Calculated properties

| formula | space group | case | experimental value | theory | result |
|---|---|---|---|---|---|
| K4ZnAs2 | R-3m | +1% biaxial strain in the (0001) plane | - | DFT (PBEsol) | lowest q = 0 optical phonon frequency ν_opt (minus sign if imaginary) 35.07 cm^-1; Tr(κ_L)/3 at 300 K 0.939 W/(m·K); lattice thermal conductivity κ_⊥ (normal to c) at 300 K 1.015 W/(m·K); c-axis κ_lat at 300 K 0.786 W/(m·K); average lattice thermal conductivity of the isotopically pure crystal at 300 K 0.941 W/(m·K) |
| uranium monoarsenide | P6_3/mmc | - | UAs (Fm-3m): cohesive energy = 1046 kJ/mol (heats of formation); UAs (face-centred cubic, Fm-3m): density = 10.77 g/cm³ | DFT (PBE) | crystal density 10.36 g/cm³; decomposition energy ΔE_d (compound minus competing phases) 184 meV/atom; cohesive energy E_c 5.17 eV atom⁻¹; electronic DOS g(E_F) 2.27 per eV per atom |